First-principles data

Formula; Symmetry; System; Method; Result
HfZrS6; Pm; -; r2SCAN+rVV10 and r2SCAN; "αe 0.762; polaron binding energy for electrons 28 meV; polaron effective mass m*p (electron) 0.92 m_e; effective longitudinal optical phonon frequency 36 meV"
MgPd2Au8; Immm; -; DFT (r2SCAN); interband ε2 averaged over 800–2500 nm 25
Sr2GdBiO6; P2_1/c; -; DFT (r2SCAN); "calculated direct band gap 2.79 eV; calculated SOC-corrected band gap 2.49 eV"
CaMgRh2O5; C2/m; -; DFT (r2SCAN); cell volume per atom 11 Å³ per atom
MoFe2B2; P4/mbm; -; DFT (r2SCAN); formation energy per atom -0.3 eV/atom
BaAg4Sn6; P-6m2; -; DFT (r2SCAN); "Ba 5p PDOS per atom integrated over occupied states 6.0; DOS-weighted average of E − EF over occupied Ba 5p states -14.50 eV; Ag 4d PDOS per atom integrated over occupied states 9.8; DOS-weighted average of E − EF over occupied Ag 4d states -5.41 eV; Sn 5s PDOS per atom integrated over occupied states 1.7; DOS-weighted average of E − EF over occupied Sn 5s states -7.06 eV"
FeBON; Pmc21; -; DFT (r2SCAN); "mean atoms-in-molecules (AIM) charge on Fe 1.13 e; mean atoms-in-molecules (AIM) charge on B 2.35 e; mean atoms-in-molecules (AIM) charge on O -1.54 e; mean atoms-in-molecules (AIM) charge on N -1.94 e"
YAlSn2; P4/mmm; -; DFT (r2SCAN); "elastic modulus c11 93.6 GPa; elastic modulus c12 52.0 GPa; elastic modulus c13 55.0 GPa; elastic modulus c33 90.3 GPa; elastic modulus c44 35.9 GPa; elastic modulus c66 34.5 GPa"
Ca3Ni2Ge3; Cmcm; -; DFT (r2SCAN); "calcium 3d density of states at the Fermi energy per eV per calcium atom 0.42; nickel 3d density of states at the Fermi energy per eV per nickel atom 0.73; germanium 4s density of states at the Fermi energy per eV per germanium atom 0.032; germanium 4p density of states at the Fermi energy per eV per germanium atom 0.66"
Mg5Au6In; Immm; -; DFT (r2SCAN); formation energy per atom -0.6 eV/atom
2H-BaNiO3; -; ε_biax = +2% in the (0001) plane; DFT (r2SCAN); "min. optical phonon freq. at Γ (imag. as negative) 20.62 cm^-1; mean electronic dielectric constant ε∞ 5.417; directionally averaged long-wavelength refractive index 2.327"
TiCuZnIn; Pmmm; -; DFT (r2SCAN); "ħω_p 3.14 eV; rms band velocity at the Fermi level 4.02 ×10⁵ m/s; ρλ 22.6 ×10⁻¹⁶ Ω m²; min. plasma freq. 2.90 eV; maximum Drude plasma frequency 3.40 eV; resistivity–mean free path product along the best axis 18.8 ×10⁻¹⁶ Ω m²"